Computed values

Task: estimate the HSEsol result for Na2Ti2As2O in I4/mmm (remark: in its own antiferromagnetic order).
Answer: total spin moment 0.00 μB per formula unit

Q: What does r2SCAN+rVV10 give for AgPdO2 in P2/m?
A: The total magnetic moment is 0.00 μB per formula unit.

Q: What does PBEsol give for MnS2 in Pa-3 (remark: other calculations of this phase find no net moment)?
A: The magnetic moment is 1.00 μB/formula unit.

Task: estimate the PBE result for BaSr2CdFe2O6 in Cm (remark: another spin order may be lower).
Answer: total magnetic moment per formula unit 6.36 μB

Q: What does LDA+U give for AgFeC2O6 in R-3 (remark: not the ground state)?
A: The total magnetic moment is 5.0 μB/formula unit.

Q: What does PBEsol give for Zr8V3CrIr4 in Pm-3m (remark: another spin order may be lower)?
A: The magnetic moment is 5.55 μB/formula unit.

Task: estimate the PBEsol result for NiAg in Pm-3m.
Answer: total magnetic moment per formula unit 0.18 μB

Task: estimate the PBE result for Sr2NBr in R-3m.
Answer: net moment per formula unit 0.00 μB

Q: What does r2SCAN+U give for Cs6Ni5F16 in Cmce?
A: The magnetic moment per formula unit is 0.00 μB.

Task: estimate the r2SCAN result for AlMoO3 in P2_1/m.
Answer: net moment 0.00 μB/formula unit

Task: estimate the r2SCAN result for Pt2SnSb in Pnma.
Answer: net magnetic moment 0.00 μB/formula unit

Task: estimate the r2SCAN result for CdZnSi2As2P2 in P1.
Answer: total magnetic moment 0.00 μB/formula unit

Q: What does r2SCAN give for Pb2CoTaO6 in Fm-3m?
A: The net magnetisation per formula unit is 0.00 μ_B.

Task: estimate the r2SCAN result for MnFe2PtCo8 in Pmm2 (remark: another spin order may be lower).
Answer: net moment 23.30 μB/formula unit

Task: estimate the r2SCAN+rVV10 result for CsCeO2F in P4/mmm.
Answer: magnetic moment per formula unit 0.00 μB

Q: What does r2SCAN give for Mn2CuAl3 in Cmmm?
A: The total spin moment is 0.00 μB/formula unit.

Task: estimate the r2SCAN result for Mo24IrSi7 in Im-3.
Answer: total magnetic moment 0.00 μB per formula unit

Q: What does WC give for Pt7Ni in Fm-3m (remark: doubtful; other calculations of this phase find no net moment)?
A: The magnetic moment is 1.82 μB/formula unit.

Task: estimate the r2SCAN+rVV10 result for zinc-blende GaAs.
Answer: net magnetisation per formula unit 0.00 μ_B

Task: estimate the HSE06+D3 result for CdSiSb2 in I-42d.
Answer: total magnetic moment 0.00 μB per formula unit

Q: What does r2SCAN give for Cs2MgCl4 in Fd-3m?
A: The total magnetic moment is 0.00 μB per formula unit.

Task: estimate the r2SCAN result for PrNiB2 in Amm2 (remark: not the ground state).
Answer: total magnetic moment 2.19 μB/formula unit

Task: estimate the r2SCAN result for PON in I-4m2.
Answer: magnetic moment 0.00 μB per formula unit

Q: What does r2SCAN give for Na5InS4 in Pmmn?
A: The net magnetic moment is 0.00 μB/formula unit.

Task: estimate the GAM result for VAu5Ag2 in I4/mmm (remark: another spin order may be lower).
Answer: total magnetic moment per formula unit 2.96 μB

Q: What does r2SCAN give for TaAsS2 in R-3m (remark: the magnetic order is undecided)?
A: The magnetic moment is 0.7 μB per formula unit.

Q: What does r2SCAN+rVV10 give for Ag2Zn2Cl7 in C2/m?
A: The magnetic moment per formula unit is 0.00 μB.

Q: What does r2SCAN give for Li2ZnGeS4 in Pmn2_1?
A: The net moment per formula unit is 0.00 μB.

Q: What does r2SCAN give for Y6Al3O in Cmc2_1 (remark: the magnetic order is undecided)?
A: The magnetic moment is 0.73 μB/formula unit.

Q: What does r2SCAN+U give for Cu3ZnF8 in Cm?
A: The net moment per formula unit is 0.00 μB.

Q: What does r2SCAN give for Y3O4 in C2/c?
A: The net magnetisation per formula unit is 0.00 μ_B.

Q: What does PBEsol+SOC give for CoZrF6 in R-3 (remark: other calculations of this phase find no net moment)?
A: The total spin moment is 3.00 μB/formula unit.